First-principles data

2H-molybdenum diselenide
functional: r²SCAN+rVV10
lowest optical vibration: 18 cm⁻¹
highest vibration at Γ, with the longitudinal shift: 356 cm⁻¹

Y5As2O10(N3) in No. 12
functional: r²SCAN+rVV10
lowest optical vibration: 39 cm⁻¹
highest vibration at Γ, with the longitudinal shift: 2243 cm⁻¹
total width of the hyperbolic ranges: 482 cm⁻¹
lowest polar vibration: 99 cm⁻¹

Na(NH3)I in No. 11
functional: r²SCAN+rVV10
lowest optical vibration: 43 cm⁻¹
highest vibration at Γ, with the longitudinal shift: 3524 cm⁻¹
frequency of Na in step with its own copies: 160 cm⁻¹

cesium strontium bromide in No. 62
functional: r²SCAN+rVV10
lowest optical vibration: 27 cm⁻¹
top vibration frequency: 194 cm⁻¹

Ti(SCN)2Cl2 in P2/c
functional: r²SCAN+D4
lowest optical vibration: -18 cm⁻¹
highest vibration at Γ, with the longitudinal shift: 2150 cm⁻¹

Ba(N3)Cl in No. 11
functional: r²SCAN+rVV10
lowest optical vibration: 64 cm⁻¹
highest vibration at Γ, with the longitudinal shift: 2210 cm⁻¹
total width of the hyperbolic ranges: 171 cm⁻¹

KBe2F5 in No. 150
functional: r²SCAN+rVV10
lowest optical vibration: 37 cm⁻¹
highest vibration at Γ, with the longitudinal shift: 1058 cm⁻¹
total width of the hyperbolic ranges: 384 cm⁻¹
lowest polar vibration: 93 cm⁻¹

Cs4Cu3Cd5Sb15 in No. 146
functional: r²SCAN+rVV10
lowest optical vibration: 33 cm⁻¹
highest vibration at Γ, with the longitudinal shift: 198 cm⁻¹
frequency of Cs in step with its own copies: 55 cm⁻¹

PbHg2F6 in No. 164
functional: r2SCAN meta-GGA
lowest optical vibration: 47 cm⁻¹
width of negative permittivity between 30 and 330 cm⁻¹: 133 cm⁻¹

Pb2HfS4 in Cmce
functional: r²SCAN+rVV10
lowest optical vibration: -88 cm⁻¹
highest vibration at Γ, with the longitudinal shift: 431 cm⁻¹

LiNO3 in R-3c
functional: r²SCAN+rVV10
lowest optical vibration: 147 cm⁻¹
highest vibration at Γ, with the longitudinal shift: 1503 cm⁻¹
total width of the hyperbolic ranges: 245 cm⁻¹
lowest polar vibration: 173 cm⁻¹

thorium triselenide in No. 11
functional: r²SCAN+rVV10
lowest optical vibration: 44 cm⁻¹
highest vibration at Γ, with the longitudinal shift: 288 cm⁻¹
total width of the hyperbolic ranges: 47 cm⁻¹
lowest polar vibration: 45 cm⁻¹